Computed values

When Nb₂N₃ (space group Pnma) is calculated with r2SCAN meta-GGA, the volume-normalised absorption cross-section of a small spherical particle in water over 400–700 nm is 7.3 μm²/μm³ and the volume-normalised absorption cross-section of a small spherical particle in water over 700–1350 nm is 3.3 μm²/μm³. When Y2Au5Zn5 (space group Pmmm) is calculated with r2SCAN meta-GGA, the volume-normalised absorption cross-section of a small spherical particle in water over 400–700 nm is 25 μm²/μm³ and the volume-normalised absorption cross-section of a small spherical particle in water over 700–1350 nm is 3.9 μm²/μm³. We ran r2SCAN meta-GGA on La2RuAl3 (space group P63/mmc) and found that its volume-normalised absorption cross-section of a small spherical particle in water over 400–700 nm is 12 μm²/μm³ and its volume-normalised absorption cross-section of a small spherical particle in water over 700–1350 nm is 3.8 μm²/μm³. We ran r2SCAN meta-GGA on ZrVSi (space group I4/mmm) and found that its volume-normalised absorption cross-section of a small spherical particle in water over 400–700 nm is 15 μm²/μm³ and its volume-normalised absorption cross-section of a small spherical particle in water over 700–1350 nm is 4.4 μm²/μm³. We ran r2SCAN meta-GGA on C14 YMg₂ and found that its volume-normalised absorption cross-section of a small spherical particle in water over 400–700 nm is 24 μm²/μm³ and its volume-normalised absorption cross-section of a small spherical particle in water over 700–1350 nm is 6.5 μm²/μm³. When Sc₂NiCu₆ (space group C2/m) is calculated with r2SCAN meta-GGA, the volume-normalised absorption cross-section of a small spherical particle in water over 400–700 nm is 16 μm²/μm³ and the volume-normalised absorption cross-section of a small spherical particle in water over 700–1350 nm is 5.6 μm²/μm³. We ran r2SCAN meta-GGA on Pd₃CuAl₂ (space group P4/mmm) and found that its volume-normalised absorption cross-section of a small spherical particle in water over 400–700 nm is 30 μm²/μm³ and its volume-normalised absorption cross-section of a small spherical particle in water over 700–1350 nm is 4.4 μm²/μm³. We ran r2SCAN meta-GGA on Y₆C₂PS₃ (space group C2/m) and found that its volume-normalised absorption cross-section of a small spherical particle in water over 400–700 nm is 12 μm²/μm³ and its volume-normalised absorption cross-section of a small spherical particle in water over 700–1350 nm is 10 μm²/μm³. When ZrMo₃ (space group P4/mmm) is calculated with r2SCAN meta-GGA, the volume-normalised absorption cross-section of a small spherical particle in water over 400–700 nm is 11 μm²/μm³ and the volume-normalised absorption cross-section of a small spherical particle in water over 700–1350 nm is 3.8 μm²/μm³. We ran r2SCAN meta-GGA on Mg3Zr12Ti (space group P4/mmm) and found that its volume-normalised absorption cross-section of a small spherical particle in water over 400–700 nm is 15 μm²/μm³ and its volume-normalised absorption cross-section of a small spherical particle in water over 700–1350 nm is 4.1 μm²/μm³. We ran r2SCAN meta-GGA on tetragonal zirconium trialuminide and found that its volume-normalised absorption cross-section of a small spherical particle in water over 400–700 nm is 11 μm²/μm³ and its volume-normalised absorption cross-section of a small spherical particle in water over 700–1350 nm is 4.1 μm²/μm³. We ran r2SCAN meta-GGA on Sc6Ir7Ga16 (space group Fm-3m) and found that its volume-normalised absorption cross-section of a small spherical particle in water over 400–700 nm is 19 μm²/μm³ and its volume-normalised absorption cross-section of a small spherical particle in water over 700–1350 nm is 5.6 μm²/μm³. We ran r2SCAN meta-GGA on Mg2TiIr5B2 (space group P4/mbm) and found that its volume-normalised absorption cross-section of a small spherical particle in water over 400–700 nm is 10 μm²/μm³ and its volume-normalised absorption cross-section of a small spherical particle in water over 700–1350 nm is 5.6 μm²/μm³. When Sr2Au4GeSi3 (space group P-4m2) is calculated with r2SCAN meta-GGA, the volume-normalised absorption cross-section of a small spherical particle in water over 400–700 nm is 23 μm²/μm³ and the volume-normalised absorption cross-section of a small spherical particle in water over 700–1350 nm is 6.0 μm²/μm³. When TiMn₃Co₄ (space group Im3̄m) is calculated with r2SCAN meta-GGA, the volume-normalised absorption cross-section of a small spherical particle in water over 400–700 nm is 8.0 μm²/μm³ and the volume-normalised absorption cross-section of a small spherical particle in water over 700–1350 nm is 6.4 μm²/μm³. We ran r2SCAN meta-GGA on CaNiSn (space group Pnma) and found that its volume-normalised absorption cross-section of a small spherical particle in water over 400–700 nm is 22 μm²/μm³ and its volume-normalised absorption cross-section of a small spherical particle in water over 700–1350 nm is 8.7 μm²/μm³. When Ca₂NiO₄ (space group I4/mmm) is calculated with r²SCAN+U, the volume-normalised absorption cross-section of a small spherical particle in water over 400–700 nm is 23 μm²/μm³ and the volume-normalised absorption cross-section of a small spherical particle in water over 700–1350 nm is 19 μm²/μm³. When TiAl₁₄ (space group P4₂/mnm) is calculated with r2SCAN meta-GGA, the volume-normalised absorption cross-section of a small spherical particle in water over 400–700 nm is 5.1 μm²/μm³ and the volume-normalised absorption cross-section of a small spherical particle in water over 700–1350 nm is 1.4 μm²/μm³. We ran r2SCAN meta-GGA on Ba₂PtAg₂ (space group C2/m) and found that its volume-normalised absorption cross-section of a small spherical particle in water over 400–700 nm is 22 μm²/μm³ and its volume-normalised absorption cross-section of a small spherical particle in water over 700–1350 nm is 8.6 μm²/μm³. We ran r2SCAN meta-GGA on Au₅In₃ (space group Cmcm) and found that its volume-normalised absorption cross-section of a small spherical particle in water over 400–700 nm is 11 μm²/μm³ and its volume-normalised absorption cross-section of a small spherical particle in water over 700–1350 nm is 2.1 μm²/μm³. We ran r2SCAN meta-GGA on MgPtAl₃ (space group P2₁/m) and found that its volume-normalised absorption cross-section of a small spherical particle in water over 400–700 nm is 13 μm²/μm³ and its volume-normalised absorption cross-section of a small spherical particle in water over 700–1350 nm is 3.8 μm²/μm³. We ran r2SCAN meta-GGA on Ca₂Ni₂Rh (space group Immm) and found that its volume-normalised absorption cross-section of a small spherical particle in water over 400–700 nm is 16 μm²/μm³ and its volume-normalised absorption cross-section of a small spherical particle in water over 700–1350 nm is 5.2 μm²/μm³. We ran r2SCAN meta-GGA on UNi₄Sn (space group F4̄3m) and found that its volume-normalised absorption cross-section of a small spherical particle in water over 400–700 nm is 10 μm²/μm³ and its volume-normalised absorption cross-section of a small spherical particle in water over 700–1350 nm is 4.3 μm²/μm³. We ran r2SCAN meta-GGA on Pd₅AgP₂ (space group Immm) and found that its volume-normalised absorption cross-section of a small spherical particle in water over 400–700 nm is 23 μm²/μm³ and its volume-normalised absorption cross-section of a small spherical particle in water over 700–1350 nm is 5.5 μm²/μm³.